{"formula": "C15H13F", "sg": "#9", "case": "S on the F site", "xc": "r2SCAN+rVV10 with HSE06 band edges", "unpaired electrons (charge 0)": 1, "unpaired electrons (charge -1)": 0.00}
{"formula": "Mg6IrZn12 intermetallic", "sg": "#148", "xc": "r²SCAN", "mean Bader basin volume (Mg) [Å³]": 6.2, "mean Bader basin volume (Ir) [Å³]": 29.4, "mean Bader basin volume (Zn) [Å³]": 20.4}
{"formula": "nickel iridium selenide (NiIrSe6)", "sg": "#2", "xc": "HSE", "sizes of the largest moments within atomic spheres (Se) [μB]": 0.20}
{"formula": "LuGa2Al intermetallic", "sg": "#63", "xc": "r²SCAN", "formation energy [eV/atom]": -0.47}
{"formula": "Gd2Ru2O7", "sg": "Fd-3m", "xc": "r²SCAN", "vibrational free energy (50 K) [meV/atom]": 63, "vibrational free energy (100 K) [meV/atom]": 61, "vibrational free energy (200 K) [meV/atom]": 52, "vibrational free energy (298 K) [meV/atom]": 35, "vibrational free energy (600 K) [meV/atom]": -54, "vibrational free energy (1000 K) [meV/atom]": -228}
{"formula": "Ag3Cd intermetallic", "sg": "#221", "case": "at the lattice parameters of Ag3In", "xc": "r²SCAN", "lowest optical phonon at the zone centre (negative if imaginary) [cm⁻¹]": 93.79}
{"formula": "HfZr2Pd5", "sg": "Pbam", "xc": "r²SCAN", "field gradient Vzz (Hf) [×10²¹ V/m²]": -16.7, "field gradient's asymmetry (Hf)": 0.66, "quadrupole coupling size (Hf) [MHz]": 1364, "highest NQR line (Hf) [MHz]": 279, "field gradient Vzz (Zr) [×10²¹ V/m²]": 3.40, "field gradient's asymmetry (Zr)": 0.07}
{"formula": "ThCu5In intermetallic", "sg": "#62", "xc": "r²SCAN", "quadrupole coupling size (In) [MHz]": 108, "highest NQR line (In) [MHz]": 17.9}
{"formula": "MgIn2Sn", "sg": "P4mm", "xc": "r²SCAN", "formation energy [eV/atom]": -0.02}
{"formula": "hafnium rhodium silicide (HfRhSi2)", "sg": "#63", "xc": "r²SCAN", "colour CIELAB (L*)": 76, "colour CIELAB (a*)": -1, "colour CIELAB (b*)": 3, "colour CIELAB (C*)": 3}
{"formula": "o-Zr3N4", "xc": "r2SCAN + spin-orbit coupling", "undoped conductivity over relaxation time (a, 900 K) [×10¹⁸ per Ω m s]": 0.0013, "undoped conductivity over relaxation time (b, 900 K) [×10¹⁸ per Ω m s]": 0.0023, "undoped conductivity over relaxation time (c, 900 K) [×10¹⁸ per Ω m s]": 0.00078}
{"formula": "HoTaO4", "sg": "C2/c", "case": "interstitial Ta, in the growth that favours it most", "xc": "r2SCAN with HSE06 band edges", "formation energy with Fermi level at valence band top (charge +5) [eV]": -12.65, "formation energy with Fermi level at valence band top (charge +4) [eV]": -9.44, "formation energy with Fermi level at valence band top (charge +3) [eV]": -6.52, "formation energy with Fermi level at valence band top (charge +2) [eV]": -2.92, "formation energy with Fermi level at valence band top (charge 0) [eV]": 5.04}